DFT results

monoclinic Ag₂CuP₂O₇ (space group C2/c, monoclinic) / r²SCAN+U / Curie Weiss temperature: -20 K
monoclinic La₂Fe₂Si₂C (space group C2/m, monoclinic) / r²SCAN (remark: The state that began with all its spins parallel has lost its moments, and lies 81 meV per spin above this order in r2SCAN, which is far less than parallel spins do in the model. So its spins don't follow the model, and none of these values can be relied on) / Curie Weiss temperature: -987 K
monoclinic Ba₂BiPdO₆ (space group C2/m, monoclinic) / r²SCAN / Curie Weiss temperature: -62 K
orthorhombic Pb₂MnF₁₁ (space group Ibam, orthorhombic) / r²SCAN / Curie Weiss temperature: -2.0 K
CsGd2Ag3Se5 (space group Cmcm) / r²SCAN+rVV10 / Curie Weiss temperature: -13 K
triclinic Li₂AgNiF₆ (space group P1, triclinic) / r²SCAN+U / Curie Weiss temperature: -111 K
triclinic Lu₂Co(SO₄)₂(TeO₃)₂ (space group P-1, triclinic) / r²SCAN+U / Curie Weiss temperature: -2.6 K
triclinic BaLa₂Co₃O₉ (space group P-1, triclinic) / r²SCAN / Curie Weiss temperature: -367 K